First-principles data

* GeSi₃O₈ in C2: PET-MAD-S 1.6 (machine-learned potential) cell volume V 345.3 Å³, number of formula units Z 2
* SiSSe in P2₁/c: rVV10 cell volume V 304.0 Å³, number of atoms in the cell 12
* Sc₂SnO₄ in Pnma: r²SCAN+rVV10 cell volume V 355.3 Å³, number of atoms in the cell 28
* HgPb₃S₄ in P4̄3m: PET-OMAD-S (machine-learned potential) cell volume V 257.4 Å³, number of atoms in the cell 8
* Ca₂PdGe₃ in P6/mmm: r2SCAN cell volume V (12 atoms) 262.2 Å³, volume per atom 21.85 Å³
* IrSF in P3m1: rev-vdW-DF2 cell volume V (Z = 1) 46.48 Å³
* α-quartz SiO₂ in P3₂21: PET-OMat-S (machine-learned potential) cell volume V 119.6 Å³, number of atoms in the cell 9
* RhIrAs in F-43m: r2SCAN cell volume V (12 atoms) 186.1 Å³
* Mg₂Pt₂ZnIn in P4̄m2: MACE-MPA-0 (machine-learned potential) cell volume V 122.1 Å³, number of formula units Z 1
* ScSn₂NbO₆ in Amm2: PET-OMAD-S (machine-learned potential) cell volume V 274.4 Å³, number of formula units Z 2
* W3MoSi2C6 in P3m1: PBEsol cell volume V (12 atoms) 141.4 Å³
* HfZrO4 in P21/m: PBE cell volume V 136.6 Å³, number of atoms in the cell 12
* RhBiSe in P2₁3: r2SCAN cell volume V (12 atoms) 255.2 Å³
* NaInF₄ in Cmmm: HSE06 cell volume V 175.9 Å³, number of formula units Z 2
* TiNbMn₄Sb₂ in P4/mmm: r2SCAN cell volume V (8 atoms) 135.9 Å³
* Ti₃WCo₈ in R3m: PET-OMat-S (machine-learned potential) cell volume V (hexagonal axes, 36 atoms) 436.9 Å³, volume per atom 12.14 Å³